DFT results

formula & space group & case & theory & result \\
\hline
trigonal Zr$_3$Pt$_2$NiGe$_3$ & P3m1, trigonal & (11$\bar{2}$0)-plane biaxial strain: +0.5% & r2SCAN+SOC & hole mass (harmonic mean over directions) 0.469 m_e; energy relative to the unstrained cell 0.778 meV/atom; mean in-plane stress, positive in tension 1.326 GPa \\
tetragonal Co$_2$FeF$_6$ & P4$_2$/mnm, tetragonal & 300 K & r2SCAN+U & lattice thermal conductivity 8.2 W/(m K); isotopically pure lattice thermal conductivity 8.3 W/(m K); lattice thermal conductivity in 100 nm grains 6.4 W/(m K); lattice thermal diffusivity 2.7 mm²/s; isochoric heat capacity 3.00 MJ/(m³ K); heat capacity weighted anharmonic linewidth percent of frequency 2.6 \\
trigonal Mg$_2$Y$_3$Al & P$\bar{3}$m1, trigonal & - & PBEsol & lowest optical phonon at the zone centre (negative if imaginary) 93.75 cm⁻¹ \\
Ge3STe2 & Cm & - & r2SCAN & formation energy -0.1 eV/atom \\